{"compound": "In₅Hf₄Sc", "space_group": "P4/mmm", "method": "r2SCAN meta-GGA", "total magnetic moment per atom [μB/atom]": 0.06}